Calculated properties

indium tungsten nitride InWN2 (P63/mmc) by DFT (PBEsol) -> conventional cell volume (Z = 2) 97.94 Å³
Mn4Fe2Pt2PdNi (I4mm) by DFT (PBEsol) -> unit cell volume 516.1 Å³, number of formula units Z 4
Sn2SbTe2 (Pmn21) by r²SCAN+rVV10 -> unit-cell volume 633.6 Å³, number of atoms in the cell 20
vanadium osmium beryllium silicide V5OsBeSi (Pmm2) by r2SCAN meta-GGA -> cell volume 99.60 Å³, number of atoms in the cell 8, volume per atom 12.45 Å³
Lu5Sn3 (P63/mcm) by LAK -> cell volume 433.4 Å³, number of atoms in the cell 16
La-Ag-In compound LaAgIn5 (P4/mmm) by WC -> unit cell volume (Z = 1) 177.2 Å³
BaPb4Zr2Ti3O15 (Pm) by HSE06 hybrid DFT -> unit cell volume 343.2 Å³, number of atoms in the cell 25, volume per atom 13.73 Å³
Be2Br3I (P1) by HSE06+D3 -> cell volume V 186.3 Å³, number of formula units Z 1, volume per atom 31.05 Å³
calcium yttrium sulfide Ca2YS3 (Immm) by r2SCAN meta-GGA -> unit cell volume 265.9 Å³, number of atoms in the cell 12
CsCl-type CsBr (Pm-3m) by RPBE -> cell volume 95.98 Å³, number of atoms in the cell 2, volume per atom 47.99 Å³
Ti-V-Mo-Ga compound TiVMoGa (F-43m) by r2SCAN meta-GGA -> cell volume 237.8 Å³, number of formula units Z 4
V8O7F2 (P-3m1) by r²SCAN+U+rVV10 -> cell volume V (Z = 1) 174.8 Å³
bcc V by rev-vdW-DF2 -> cell volume (2 atoms) 26.37 Å³
Sc4SbTe3S (Cm) by DFT (PBEsol) -> unit cell volume (18 atoms) 447.2 Å³
MgZnCdBeSe4 (I-4) by DFT (PBEsol) -> unit-cell volume (Z = 2) 366.7 Å³, volume per atom 22.92 Å³
KNa4Br5 (Immm) by HSE06 hybrid DFT -> cell volume 580.2 Å³, number of formula units Z 2